{"formula": "Zn4TeSe2S", "sg": "No. 111", "xc": "PBEsol", "unit cell volume [Å³]": 183.1, "number of formula units Z": 1}
{"formula": "CaBeF4", "sg": "Cmcm", "xc": "r2SCAN", "unit cell volume (24 atoms) [Å³]": 285.8, "volume per atom [Å³]": 11.91}
{"formula": "TcW3Si8", "sg": "No. 63", "xc": "r2SCAN", "unit cell volume (48 atoms) [Å³]": 637.9}
{"formula": "Ga2HgSe2Te2", "sg": "No. 5", "xc": "r2SCAN", "unit cell volume [Å³]": 413.3, "number of formula units Z": 2}
{"formula": "HfTiMo2", "sg": "Fm-3m", "xc": "r2SCAN", "unit cell volume [Å³]": 270.2, "number of formula units Z": 4}
{"formula": "indium monosulfide", "sg": "No. 160", "xc": "r2SCAN", "unit cell volume (hexagonal axes, 12 atoms) [Å³]": 329.8, "volume per atom [Å³]": 27.48}
{"formula": "Ga2AuRh2MnTi2", "sg": "No. 115", "xc": "HSE06", "unit cell volume (Z = 1) [Å³]": 113.0, "volume per atom [Å³]": 14.12}
{"formula": "AlCuHf2", "sg": "No. 225", "xc": "PBEsol", "unit cell volume (16 atoms) [Å³]": 277.4}
{"formula": "Ti5GeSb3", "sg": "P63/mcm", "xc": "PBEsol", "unit cell volume [Å³]": 313.9, "number of formula units Z": 2}
{"formula": "ReWB4", "sg": "No. 187", "xc": "r2SCAN", "unit cell volume (6 atoms) [Å³]": 55.68, "volume per atom [Å³]": 9.280}
{"formula": "Ir2PbO6", "sg": "No. 162", "xc": "r2SCAN", "unit cell volume [Å³]": 121.8, "number of atoms in the cell": 9}
{"formula": "Ac3GeSe2", "sg": "No. 71", "xc": "r2SCAN", "unit cell volume (Z = 2) [Å³]": 396.5, "volume per atom [Å³]": 33.04}
{"formula": "NiCm6Si2S14", "sg": "No. 143", "xc": "r2SCAN", "unit cell volume (23 atoms) [Å³]": 495.7}
{"formula": "IrRu5", "sg": "No. 155", "xc": "PBE", "unit cell volume (hexagonal axes) [Å³]": 249.0, "number of atoms in the cell": 18}
{"formula": "SbTe", "sg": "No. 164", "xc": "rev-vdW-DF2", "unit cell volume (Z = 6) [Å³]": 389.8}
{"formula": "GaSc2Mg", "sg": "No. 123", "xc": "LAK", "unit cell volume [Å³]": 83.60, "number of atoms in the cell": 4}